Calculated properties

r2SCAN meta-GGA gives Rb₂KRuOF₅ [I4mm] a zz component of the O electric-field-gradient tensor in its principal axis system of 4.30 ×10²¹ V/m², a (V_xx − V_yy)/V_zz at the O site of 0.00, an O NQCC (absolute value) of 2.66 MHz and a frequency of the uppermost O NQR line of 0.799 MHz.
r2SCAN meta-GGA gives AuGeS [Pmn21] a zz component of the Ge electric-field-gradient tensor in its principal axis system of 4.00 ×10²¹ V/m², a (V_xx − V_yy)/V_zz at the Ge site of 0.86, a Ge NQCC (absolute value) of 19.0 MHz, a frequency of the uppermost Ge NQR line of 2.97 MHz, a zz component of the S electric-field-gradient tensor in its principal axis system of -5.83 ×10²¹ V/m² and a (V_xx − V_yy)/V_zz at the S site of 0.67.
r2SCAN meta-GGA gives K₂LiAl₃F₁₂ [R3̄m] a zz component of the K electric-field-gradient tensor in its principal axis system of 0.41 ×10²¹ V/m², a (V_xx − V_yy)/V_zz at the K site of 0.00, a K NQCC (absolute value) of 0.595 MHz, a frequency of the uppermost K NQR line of 0.297 MHz, a zz component of the Li electric-field-gradient tensor in its principal axis system of 0.056 ×10²¹ V/m² and a (V_xx − V_yy)/V_zz at the Li site of 0.00.
r²SCAN+rVV10 predicts that K2MgI2Br2 [C2/m] has a zz component of the Br electric-field-gradient tensor in its principal axis system of 14.9 ×10²¹ V/m², a (V_xx − V_yy)/V_zz at the Br site of 0.25, a Br NQCC (absolute value) of 111 MHz and a frequency of the uppermost Br NQR line of 56.0 MHz.
r2SCAN meta-GGA gives Dy₃Cu₄Sn₄ [Immm] a zz component of the Cu electric-field-gradient tensor in its principal axis system of -1.83 ×10²¹ V/m², a (V_xx − V_yy)/V_zz at the Cu site of 0.71, a Cu NQCC (absolute value) of 9.72 MHz and a frequency of the uppermost Cu NQR line of 5.25 MHz.
r2SCAN meta-GGA gives Y₂MgIr₄Si₃ [P4̄m2] a zz component of the Y electric-field-gradient tensor in its principal axis system of 4.19 ×10²¹ V/m², a (V_xx − V_yy)/V_zz at the Y site of 0.13, a zz component of the Mg electric-field-gradient tensor in its principal axis system of -0.04 ×10²¹ V/m², a (V_xx − V_yy)/V_zz at the Mg site of 0.00, a Mg NQCC (absolute value) of 0.197 MHz and a frequency of the uppermost Mg NQR line of 0.059 MHz.
r2SCAN meta-GGA predicts that Mg5PdZn2 [I4/mcm] has a zz component of the Pd electric-field-gradient tensor in its principal axis system of 1.22 ×10²¹ V/m², a (V_xx − V_yy)/V_zz at the Pd site of 0.00, a Pd NQCC (absolute value) of 19.5 MHz, a frequency of the uppermost Pd NQR line of 5.84 MHz, a zz component of the Zn electric-field-gradient tensor in its principal axis system of -4.13 ×10²¹ V/m² and a (V_xx − V_yy)/V_zz at the Zn site of 0.01.
r²SCAN+rVV10 gives NiV2S6 [C2/m] a zz component of the Ni electric-field-gradient tensor in its principal axis system of -6.87 ×10²¹ V/m², a (V_xx − V_yy)/V_zz at the Ni site of 0.21, a Ni NQCC (absolute value) of 26.9 MHz, a frequency of the uppermost Ni NQR line of 13.5 MHz, a zz component of the V electric-field-gradient tensor in its principal axis system of 2.30 ×10²¹ V/m² and a (V_xx − V_yy)/V_zz at the V site of 0.13.
r2SCAN meta-GGA predicts that RaSrSi [Pnma] has a zz component of the Ra electric-field-gradient tensor in its principal axis system of 16.1 ×10²¹ V/m², a (V_xx − V_yy)/V_zz at the Ra site of 0.44, a zz component of the Sr electric-field-gradient tensor in its principal axis system of 1.37 ×10²¹ V/m², a (V_xx − V_yy)/V_zz at the Sr site of 0.12, a Sr NQCC (absolute value) of 10.1 MHz and a frequency of the uppermost Sr NQR line of 1.68 MHz.
r2SCAN meta-GGA predicts that Na2SnIr2S6 [C2/m] has a zz component of the Na electric-field-gradient tensor in its principal axis system of -0.35 ×10²¹ V/m², a (V_xx − V_yy)/V_zz at the Na site of 0.59, a Na NQCC (absolute value) of 0.873 MHz, a frequency of the uppermost Na NQR line of 0.461 MHz, a zz component of the Sn electric-field-gradient tensor in its principal axis system of 9.81 ×10²¹ V/m² and a (V_xx − V_yy)/V_zz at the Sn site of 0.43.
r2SCAN meta-GGA gives Ni2CuZn [P4/mmm] a zz component of the Ni electric-field-gradient tensor in its principal axis system of -1.91 ×10²¹ V/m², a (V_xx − V_yy)/V_zz at the Ni site of 0.53, a Ni NQCC (absolute value) of 7.47 MHz, a frequency of the uppermost Ni NQR line of 3.91 MHz, a zz component of the Cu electric-field-gradient tensor in its principal axis system of -2.09 ×10²¹ V/m² and a (V_xx − V_yy)/V_zz at the Cu site of 0.00.
r2SCAN meta-GGA predicts that La2Pd4InSn3 [P-4m2] has a zz component of the La electric-field-gradient tensor in its principal axis system of 3.55 ×10²¹ V/m², a (V_xx − V_yy)/V_zz at the La site of 0.41, a La NQCC (absolute value) of 17.7 MHz, a frequency of the uppermost La NQR line of 3.72 MHz, a zz component of the In electric-field-gradient tensor in its principal axis system of -5.98 ×10²¹ V/m² and a (V_xx − V_yy)/V_zz at the In site of 0.00.
r²SCAN+rVV10 predicts that C₁₃H₁₅NO [P1̄] has a zz component of the O electric-field-gradient tensor in its principal axis system of -14.2 ×10²¹ V/m², a (V_xx − V_yy)/V_zz at the O site of 0.34, an O NQCC (absolute value) of 8.80 MHz, a frequency of the uppermost O NQR line of 2.58 MHz, a zz component of the N electric-field-gradient tensor in its principal axis system of -6.37 ×10²¹ V/m² and a (V_xx − V_yy)/V_zz at the N site of 0.45.
r²SCAN+rVV10 gives La₄N₂Se₃ [C2/c] a zz component of the N electric-field-gradient tensor in its principal axis system of 0.72 ×10²¹ V/m², a (V_xx − V_yy)/V_zz at the N site of 0.63, a N NQCC (absolute value) of 0.358 MHz and a frequency of the uppermost N NQR line of 0.324 MHz.
r2SCAN meta-GGA predicts that gallium(III) phosphate [P2₁] has a zz component of the Ga electric-field-gradient tensor in its principal axis system of -1.12 ×10²¹ V/m², a (V_xx − V_yy)/V_zz at the Ga site of 0.99, a Ga NQCC (absolute value) of 4.63 MHz, a frequency of the uppermost Ga NQR line of 2.67 MHz, a zz component of the P electric-field-gradient tensor in its principal axis system of 0.38 ×10²¹ V/m² and a (V_xx − V_yy)/V_zz at the P site of 0.21.
r2SCAN meta-GGA predicts that BaPd₂Ge [Pmmn] has a zz component of the Ba electric-field-gradient tensor in its principal axis system of -14.8 ×10²¹ V/m², a (V_xx − V_yy)/V_zz at the Ba site of 0.06, a Ba NQCC (absolute value) of 84.6 MHz, a frequency of the uppermost Ba NQR line of 42.3 MHz, a zz component of the Pd electric-field-gradient tensor in its principal axis system of 12.8 ×10²¹ V/m² and a (V_xx − V_yy)/V_zz at the Pd site of 0.09.